First-principles data

Ru2CoLa2 in Immm / r²SCAN / real relative permittivity (n² − k²) at 633 nm: 2.9 / imaginary part of the dielectric constant at a wavelength of 633 nm: 26
Ga9HfSc2 in P4/mmm / r²SCAN / real relative permittivity (n² − k²) at 633 nm: -4.4 / imaginary part of the dielectric constant at a wavelength of 633 nm: 31
ZnSc2Ge2 in P4/mbm / r²SCAN / real relative permittivity (n² − k²) at 633 nm: 8.6 / imaginary part of the dielectric constant at a wavelength of 633 nm: 18
Bi2Sn2InPt7 in I4/mmm / r²SCAN / real relative permittivity (n² − k²) at 633 nm: -5.4 / imaginary part of the dielectric constant at a wavelength of 633 nm: 25
AlZr5Sc2 in Amm2 / r²SCAN / real relative permittivity (n² − k²) at 633 nm: -4.1 / imaginary part of the dielectric constant at a wavelength of 633 nm: 22
Ga3Cu2Ba in P6/mmm / r²SCAN / real relative permittivity (n² − k²) at 633 nm: -14 / imaginary part of the dielectric constant at a wavelength of 633 nm: 19
CaRh6Si3As in P-6m2 / r²SCAN / real relative permittivity (n² − k²) at 633 nm: 6.5 / imaginary part of the dielectric constant at a wavelength of 633 nm: 23
CaAg2Zn2 in I4/mmm / r²SCAN / real relative permittivity (n² − k²) at 633 nm: -19 / imaginary part of the dielectric constant at a wavelength of 633 nm: 7.5
Cu4ScP2 in R-3m / r²SCAN / real relative permittivity (n² − k²) at 633 nm: 3.3 / imaginary part of the dielectric constant at a wavelength of 633 nm: 20
Ag2Pd5Ti in I4/mmm / r²SCAN / real relative permittivity (n² − k²) at 633 nm: -4.4 / imaginary part of the dielectric constant at a wavelength of 633 nm: 46
InTi4C2Te in P-6m2 / r²SCAN / real relative permittivity (n² − k²) at 633 nm: 1.1 / imaginary part of the dielectric constant at a wavelength of 633 nm: 19
NiZrMg2 in P4mm / r²SCAN / real relative permittivity (n² − k²) at 633 nm: 1.2 / imaginary part of the dielectric constant at a wavelength of 633 nm: 15
Au2Cu2Ge in C2/m / r²SCAN / real relative permittivity (n² − k²) at 633 nm: -11 / imaginary part of the dielectric constant at a wavelength of 633 nm: 18
HgLu3N in Pm-3m / r²SCAN / real relative permittivity (n² − k²) at 633 nm: 20 / imaginary part of the dielectric constant at a wavelength of 633 nm: 19
MoPdPt4 in C2/m / r²SCAN / real relative permittivity (n² − k²) at 633 nm: -7.4 / imaginary part of the dielectric constant at a wavelength of 633 nm: 43
WPd5Au4 in P4/mmm / r²SCAN / real relative permittivity (n² − k²) at 633 nm: -9.8 / imaginary part of the dielectric constant at a wavelength of 633 nm: 18